a learned potential, harmonic, on a structure that the potential relaxed and DFT didn't predicts that hexagonal Ba₂Zn₆Ge₃ (P6̄2m) has a first phononic band gap edge ratio from a machine-learned interatomic potential (upper/lower, 1 when there is no gap) of 1.06, a zero-point vibrational energy (ZPVE) from a machine-learning interatomic potential of 23.3 meV per atom and a S_vib (298 K, MLIP) of 441 J/(mol K).

PET-MAD, harmonic, on a structure that the potential relaxed and DFT didn't gives monoclinic Zn₂ZrTiTe₆ (Pm) a first phononic band gap edge ratio from a machine-learned interatomic potential (upper/lower, 1 when there is no gap) of 1, a zero-point vibrational energy (ZPVE) from a machine-learning interatomic potential of 22.4 meV per atom and a S_vib (298 K, MLIP) of 418 J/(mol K).

PET-OMat, harmonic, on a structure that the potential relaxed and DFT didn't gives rhombohedral Ca₄NiO₅ (R3̄m) a first phononic band gap edge ratio from a machine-learned interatomic potential (upper/lower, 1 when there is no gap) of 1, a zero-point vibrational energy (ZPVE) from a machine-learning interatomic potential of 52.6 meV per atom and a S_vib (298 K, MLIP) of 211 J/(mol K).

PET-MAD, harmonic, on a structure that the potential relaxed and DFT didn't gives BiAl3O6 (Cmc21) a first phononic band gap edge ratio from a machine-learned interatomic potential (upper/lower, 1 when there is no gap) of 1.04, a zero-point vibrational energy (ZPVE) from a machine-learning interatomic potential of 80.6 meV per atom and a S_vib (298 K, MLIP) of 156 J/(mol K).